Computed values

DFT (PBE) run on Er2Mn11Co6C3 (R-3m) finished: unit cell volume (hexagonal axes, Z = 3) = 776.8 Å³, volume per atom = 11.77 Å³
revPBE run on B2 NiAl (Pm-3m) finished: cell volume (Z = 1) = 24.64 Å³
DFT (PBEsol) run on AuGeTe4 (C2/m) finished: volume of the unit cell (12 atoms) = 311.2 Å³
r2SCAN meta-GGA run on Hf3TaTi2N6 (C2/m) finished: cell volume V = 258.7 Å³, number of atoms in the cell = 24
DFT (PBEsol) run on ZrAu (P4/mmm) finished: conventional cell volume (Z = 1) = 37.91 Å³
r2SCAN meta-GGA run on Lu3CuO5 (Pnma) finished: unit-cell volume (Z = 8) = 1025 Å³
PW91 run on AuGaSe2 (P3m1) finished: volume of the unit cell (4 atoms) = 107.1 Å³
r2SCAN+rVV10 run on As4S4 (C2/c) finished: unit-cell volume = 801.9 Å³, number of atoms in the cell = 32, volume per atom = 25.06 Å³
DFT-LDA run on cupric selenide (Fm-3m) finished: cell volume = 124.3 Å³, number of formula units Z = 4, volume per atom = 15.54 Å³
r2SCAN meta-GGA run on CaCuZnP2 (P3m1) finished: volume of the unit cell (Z = 1) = 90.60 Å³
r2SCAN meta-GGA run on CsTlH2 (Cmcm) finished: volume of the conventional unit cell (16 atoms) = 435.7 Å³
r2SCAN meta-GGA run on LaCuOTe (P4/nmm) finished: unit cell volume = 163.7 Å³, number of formula units Z = 2